{"formula": "Ba₃Ga₂Sn₄", "sg": "C2/m, No. 12", "xc": "HSE06 hybrid DFT", "calculated band gap with SOC [eV]": 0.00}